Within harmonic phonons (r2SCAN, with PBEsol+U's Born charges), wolframite-type nickel molybdate (NiMoO4) is found to have a high-to-low edge ratio of the lowest-lying vibrational band gap at the r2SCAN level (1 if no gap opens) of 1.05, a r2SCAN zero-point vibrational energy of 72.5 meV per atom, a vibrational contribution to the entropy at 298 K using the r²SCAN functional of 102.6 J/(mol K) and a C_V(298 K) from r2SCAN harmonic phonons of 110.4 J/(mol K). When NiMoO4 (C2/m) is measured, the standard entropy is 29.5 cal/(mol K) (298 K).